DFT results

Task: estimate the PBEsol result for KAu2PSe4 (I222) (at 3 GPa).
Answer: lowest optical-branch frequency at the BZ center (negative for an imaginary mode) -32.00 cm⁻¹

Task: estimate the HSE06 result for PdAuIn2 (P-3m1) (+1.5% biaxial strain in the (0001) plane).
Answer: lowest optical-branch frequency at the BZ center (negative for an imaginary mode) 80.81 cm⁻¹

Task: estimate the r2SCAN result for CsPbBiBr6 (#149) (lattice parameters set to CsPbBiCl6 values).
Answer: lowest optical-branch frequency at the BZ center (negative for an imaginary mode) -26.52 cm⁻¹, mean high-frequency relative permittivity 3.644, long-wavelength refractive index n∞ averaged over polarisation directions 1.909 and optical birefringence (extraordinary minus ordinary) -0.129

Task: estimate the rVV10 result for Mg2GeZnO4 (#25).
Answer: lowest optical-branch frequency at the BZ center (negative for an imaginary mode) -212.8 cm⁻¹

Task: estimate the PBEsol result for ordered Ga0.2Al0.8As0.8Sb0.2 (#119).
Answer: lowest optical-branch frequency at the BZ center (negative for an imaginary mode) 55.49 cm⁻¹

Q: What does HSEsol give for Zr2CuGe (#123) (lattice parameters set to Ti2CuGe values)?
A: The lowest optical-branch frequency at the BZ center (negative for an imaginary mode) is 112.6 cm⁻¹.

Task: estimate the r2SCAN result for Y3CoNi2 (#123).
Answer: lowest optical-branch frequency at the BZ center (negative for an imaginary mode) 65.98 cm⁻¹

Q: What does PET-OMAD-S+D3(BJ) (machine-learned potential) give for CS2 (#64) (at 3 GPa) (remark: doubtful: it relaxed to a cell whose proportions differ from the given one's by over 8%)?
A: The lowest optical-branch frequency at the BZ center (negative for an imaginary mode) is 62.76 cm⁻¹.

Task: estimate the PBEsol result for SbOBr (#129).
Answer: lowest optical-branch frequency at the BZ center (negative for an imaginary mode) 23.29 cm⁻¹

Q: What does PBEsol give for NaCdP (#216)?
A: The lowest optical-branch frequency at the BZ center (negative for an imaginary mode) is 161.2 cm⁻¹, the κl,avg (300 K) is 3.419 W/mK and the average lattice thermal conductivity of the isotopically pure crystal at room temperature is 3.452 W/mK.

Task: estimate the PBEsol result for Rb4AgH5 (#166).
Answer: lowest optical-branch frequency at the BZ center (negative for an imaginary mode) -475.4 cm⁻¹, mean high-frequency relative permittivity 5.326 and long-wavelength refractive index n∞ averaged over polarisation directions 2.308

Task: estimate the PBEsol result for rhombohedral BiFeO3 (R3c) (+2% biaxial strain in the (10-10) plane).
Answer: lowest optical-branch frequency at the BZ center (negative for an imaginary mode) 82.16 cm⁻¹

Q: What does r2SCAN give for Ba2PbF6 (#71)?
A: The lowest optical-branch frequency at the BZ center (negative for an imaginary mode) is 28.80 cm⁻¹, the mean high-frequency relative permittivity is 2.545 and the long-wavelength refractive index n∞ averaged over polarisation directions is 1.595.

Q: What does PBEsol give for CuScCl4 (#82)?
A: The lowest optical-branch frequency at the BZ center (negative for an imaginary mode) is 55.52 cm⁻¹, the mean high-frequency relative permittivity is 3.677, the long-wavelength refractive index n∞ averaged over polarisation directions is 1.918 and the optical birefringence (extraordinary minus ordinary) is 0.119.

Q: What does MACE-MPA-0 (machine-learned potential) give for BaSrPbRuO6 (F-43m) (remark: not the ground state)?
A: The lowest optical-branch frequency at the BZ center (negative for an imaginary mode) is -180.0 cm⁻¹.

Q: What does PBEsol give for ordered Ta0.5Nb0.5Ru2Ir (#139)?
A: The lowest optical-branch frequency at the BZ center (negative for an imaginary mode) is 95.22 cm⁻¹.